Formula & Space group & Method & Calculated band gap E$_{g}$ [eV] \\
\hline
Y$_{3}$Mg$_{2}$Au$_{3}$Zn & No. 38 & r²SCAN & 0.00 \\